NaNp2F9 in Pnma by r2SCAN meta-GGA -> total magnetic moment per atom 0.50 Bohr magnetons per atom
W2CoPt in I4/mmm, neutral tungsten-on-platinum antisite (WPt), 36-atom cell, from the pure elements by r2SCAN+rVV10 -> energy of formation 1.68 eV
Zr5Pt in Cm by r2SCAN meta-GGA -> density of states at the Fermi level 1.19 per eV per atom
AgAl2S4 in P-42m, +1% biaxial strain in the (001) plane by BLYP -> average DOS within approximately ±0.2 eV of the Fermi level 0.747 states/eV per atom, strain energy 1.077 meV atom⁻¹, average in-plane stress (tensile positive) 0.730 GPa